DFT results

At the r2SCAN+D4 level, Rh<sub>2</sub>TeBr<sub>4</sub>Cl [P-1, triclinic] shows a computed band gap of 0.99 eV.